At the r2SCAN+rVV10 level, Ba2SrAl2As4 [C2/m] (at 300 K) shows a grain-interior phonon thermal conductivity parallel to a at 100 nm grain size of 1.4 W/m-K, a phonon thermal conductivity in the b direction inside one 100 nm grain of 3.0 W/m-K and an intragrain lattice thermal conductivity along c for a grain size of 100 nm of 1.2 W/m-K.

At the HSE06 with spin–orbit coupling level, n-type conduction in trigonal Ca3Te2S [#164] shows a Seebeck coefficient (1e+18 cm⁻³ doping, 300 K) of -485 uV/K, a Seebeck coefficient (1e+19 cm⁻³ doping, 300 K) of -290 uV/K, a Seebeck coefficient (1e+20 cm⁻³ doping, 300 K) of -117 uV/K and a Seebeck coefficient (1e+21 cm⁻³ doping, 300 K) of -30 uV/K.